DFT results

compound, space group, functional, result
AcLaTl2Te3Se, "Pm, monoclinic", r²SCAN, conventional cell volume (Z = 1) 305.9 Å³
LiHg4SbTe3, P-43m, r2SCAN+rVV10, conventional cell volume 284.8 Å³; number of formula units Z 1
Ba2La2O2SeS2, "C2/m, monoclinic", HSE, conventional cell volume 490.7 Å³; number of atoms in the cell 18
InBiTe2, "C2/c, monoclinic", GGA-PBEsol, conventional cell volume (16 atoms) 531.8 Å³; volume per atom 33.23 Å³
Ba2CuZn, "P6_3/mmc, hexagonal", r2SCAN+rVV10, conventional cell volume (8 atoms) 295.3 Å³; volume per atom 36.91 Å³
HgZn3S2Te2, "R3m, rhombohedral", vdW-DF3-opt2, conventional cell volume (hexagonal axes) 611.1 Å³; number of formula units Z 3
Be12Ta, "I4/mmm, tetragonal", GGA-PBEsol, conventional cell volume 224.2 Å³; number of formula units Z 2; volume per atom 8.625 Å³
CsRbAl2S4, "C2, monoclinic", r2SCAN+D4, conventional cell volume 470.3 Å³; number of formula units Z 2; volume per atom 29.39 Å³